First-principles data

## 1L MoSi2N4 supported on VN (100)
r²SCAN+rVV10 with HSE06 band edges results
remark: this method failed a lab check: a barrier's change between two contacts, against spectra
electron barrier: 0.127 eV
hole barrier: 2.25 eV

## CaZn2O3 [P3m1]
TPSS results
computed smallest direct gap: 1.408 eV

## Al2In3PSb4 (11-20) [R3m, rhombohedral], 6.6 Å film
HSE06 results
computed band gap: 0.8 eV

## Ge2O9Sr3Zr (01-12) [P-3m1, trigonal]
r2SCAN results
surface energy: 1.1 J/m²

## HfSbSeSi4TiZr [Amm2, orthorhombic]
r2SCAN results
bulk modulus: 109 GPa

## Lu6MgPt7 (21-30) [R-3, rhombohedral]
r2SCAN results
surface energy: 1.4 J/m²

## AuPd5Sn4 [Immm, orthorhombic]
r2SCAN results
interband ε2 (3 eV): 10
interband ε2 (5 eV): 6.6

## AlMg3Sr [P21/m, monoclinic]
r2SCAN results
electrons per atom (filled shells, Al 3p): 3.8
band centre from the Fermi level (filled shells, Al 3p): -1.87 eV

## AgBr8CsFe2 [P-3, trigonal]
r²SCAN+U+rVV10 results
field gradient Vzz (Cs): 0.36 ×10²¹ V/m²
field gradient's asymmetry (Cs): 0.05
quadrupole coupling size (Cs): 0.030 MHz
highest NQR line (Cs): 0.006 MHz
field gradient Vzz (Ag): -0.62 ×10²¹ V/m²
field gradient's asymmetry (Ag): 0.19

## Cs4F12Ga2KLi [R-3m, rhombohedral], conduction-band electrons
HSE06+SOC results
highest power factor over relaxation time (300 K): 2.8 ×10¹⁰ W/(m K² s)
highest power factor over relaxation time (600 K): 8.0 ×10¹⁰ W/(m K² s)
highest power factor over relaxation time (900 K): 14 ×10¹⁰ W/(m K² s)

## YScGe2O7 [C2], -1.6% biaxial strain in the (001) plane
HSE06+BSE results
binding energy of the lowest direct exciton: 0.588 eV
energy of the lowest bright exciton: 5.529 eV
refractive index at 589 nm with excitons: 1.938

## Co2O8PaU [I-4m2, tetragonal]
r²SCAN+U results
net spin moment (with spin-orbit coupling): 1.00 μB per formula unit

## AgPd2Zn [Fm-3m], started as Fm-3m
HSE06 results
computed band gap: 0.0 eV

## Al2MgZn6 [Immm, orthorhombic]
r2SCAN results
plasma frequency: 7.13 eV
rms Fermi velocity: 10.3 ×10⁵ m/s
resistivity times mean free path: 10.6 ×10⁻¹⁶ Ω m²
lowest plasma frequency: 6.76 eV
highest plasma frequency: 7.80 eV
resistivity times mean free path along best axis: 9.87 ×10⁻¹⁶ Ω m²

## CsOH·3H2O [P21/c, monoclinic], point defect K_Cs
HSE06 results
transition level above valence band (+1/0): 0.69 eV
transition level below conduction band (+1/0): 5.82 eV

## EuIO2Sb [Cmcm, orthorhombic]
r2SCAN results
electron density of states mass: 0.87 m_e
effective density of conduction states at 300 K: 2e+19 per cm³
distance to the next conduction band of its spin: 0.06 eV
distance to the conduction bottom of the other spin: 0.09 eV
hole density of states mass: 40 m_e
effective density of valence states at 300 K: 6.4e+21 per cm³

## Ge2K2O6Zn [C2221, orthorhombic], valence-band holes
HSE06+SOC results
highest power factor over relaxation time (300 K): 5.2 ×10¹⁰ W/(m K² s)
highest power factor over relaxation time (600 K): 7.0 ×10¹⁰ W/(m K² s)
highest power factor over relaxation time (900 K): 7.5 ×10¹⁰ W/(m K² s)

## pyrite-type platinum pernitride
r2SCAN results
lattice thermal conductivity along a at 300 K by the Boltzmann equation in r2SCAN: 275.94 W/(m K)
lattice thermal conductivity along b at 300 K by the Boltzmann equation in r2SCAN: 275.94 W/(m K)
lattice thermal conductivity along c at 300 K by the Boltzmann equation in r2SCAN: 275.94 W/(m K)
free path beyond which half of the heat is carried at 300 K by the Boltzmann equation in r2SCAN: 629.0 nm
mean lattice thermal conductivity with one isotope of each element at 300 K by the Boltzmann equation in r2SCAN: 300.54 W/(m K)
share of the heat-carrying phonons' scattering that is by four-phonon collisions at 300 K by the Boltzmann equation in r2SCAN: 2.2 %

## Cu2NiGeS4 [I-4]
PET-OMat-S (machine-learned potential) results
elastic constant C44: 35.30 GPa
Poisson's ratio (Hill average): 0.348
longitudinal speed of sound in a polycrystal: 4.984 km/s
transverse speed of sound in a polycrystal: 2.407 km/s
elastic Debye temperature: 307.0 K

## AmB4O12Sc3 [C2, monoclinic]
r²SCAN shifted to the HSE06 gap results
onset of direct absorption at 1 per μm: 3.60 eV
computed onset above band gap: 0.04 eV
onset of direct absorption at 10 per μm: 7.67 eV
direct absorption at 589 nm: 0.00 per μm
efficiency of an ideal solar cell 0.5 μm thick by direct absorption: 0.5 %

## Cs2NpPaS4 [P2/m, monoclinic]
r²SCAN+rVV10 results
electrons per atom (filled shells, Cs 5p): 5.9
band centre from the Fermi level (filled shells, Cs 5p): -10.40 eV
electrons per atom (filled shells, Pa 6d): 2.5
electrons per atom (filled shells, Pa 5f): 1.8
band centre from the Fermi level (filled shells, Pa 5f): -1.35 eV
electrons per atom (filled shells, Np 6d): 2.0

## ZrFe6Al6 [Immm]
r2SCAN results
electrons per atom (filled shells, Zr 4d): 3.2
band centre from the Fermi level (filled shells, Zr 4d): -2.34 eV
electrons per atom (filled shells, Fe 3d): 6.8
band centre from the Fermi level (filled shells, Fe 3d): -2.46 eV
electrons per atom (filled shells, Al 3p): 2.4
band centre from the Fermi level (filled shells, Al 3p): -3.57 eV

## SrCuScSe2S [Cmcm], Se vacancy
r²SCAN with HSE06 band edges results
remark: further charges may be stable
transition level above valence band (+2/+1): 0.94 eV
transition level below conduction band (+2/+1): 0.68 eV
transition level above valence band (+1/0): 1.02 eV
transition level below conduction band (+1/0): 0.59 eV

## Nb6Mo5Cr [Immm]
r2SCAN results
plasma frequency: 4.58 eV
rms Fermi velocity: 4.62 ×10⁵ m/s
resistivity times mean free path: 11.9 ×10⁻¹⁶ Ω m²
lowest plasma frequency: 4.28 eV
highest plasma frequency: 4.83 eV
resistivity times mean free path along best axis: 10.8 ×10⁻¹⁶ Ω m²